- ZnC6H2O4N2·2H2O (P-1, triclinic), oxygen vacancy (VO), site 2i at 0.44 0.29 0.13, in equilibrium with the phases into which the crystal would decompose: r2SCAN+rVV10 with HSE06 band edges (remark: further charges may be stable) E_f(q = +2, EF = E_VBM) -2.76 eV, E_f(q = 0, EF = E_VBM) 1.45 eV